Crystal	Symmetry	Functional	Remark	Result
MnP2	P6/mmm	DFT-PBEsol	not the ground state	volume of the unit cell 38.54 Å³; number of formula units Z 1; volume per atom 12.85 Å³
Pt₄Au₅P	#65	DFT (r2SCAN)	-	cell volume (40 atoms) 656.4 Å³
Li₂RuAl	#216	DFT-PBE	-	volume of the unit cell 214.9 Å³; number of atoms in the cell 16
Pd₂AgGa	#123	PET-OMat-S (machine-learned potential)	-	conventional cell volume 62.79 Å³; number of atoms in the cell 4
Sr2MgCrO6	I4/m	hybrid DFT (HSE06)	doubtful	conventional cell volume 228.7 Å³; number of formula units Z 2
RaLaCoIrO₆	#1	r²SCAN+U	-	volume of the unit cell (10 atoms) 131.3 Å³
Ti₄Cr₂AlC₅	#194	DFT (r2SCAN)	-	volume of the unit cell (Z = 2) 259.4 Å³
2H-MoS₂	#194	r²SCAN+D4	-	volume of the unit cell 109.0 Å³; number of formula units Z 2
FePdCo₂	#123	DFT-PBEsol	-	unit cell volume (Z = 1) 47.21 Å³
Li₃LaSb₂	#164	hybrid DFT (HSE06)	-	volume of the unit cell 137.6 Å³; number of atoms in the cell 6; volume per atom 22.93 Å³
LaRh₂Si₂N	#139	DFT-PBEsol	-	unit cell volume 187.4 Å³; number of atoms in the cell 12
In₈Se₇S	#156	MACE-MPA-0+D3(BJ) (machine-learned potential)	-	unit cell volume 477.3 Å³; number of formula units Z 1
Y₂Sc₂InN₅	#5	DFT-PBEsol	-	unit cell volume 509.3 Å³; number of atoms in the cell 40
Ta2V	I4/mmm	SevenNet-0 (machine-learned potential)	-	unit cell volume 101.4 Å³; number of formula units Z 2
GeSb₂Se₄	#166	rev-vdW-DF2	-	cell volume V (hexagonal axes, 21 atoms) 514.9 Å³
ScCrTaO₇	#1	r²SCAN+rVV10	-	unit cell volume (20 atoms) 306.6 Å³; volume per atom 15.33 Å³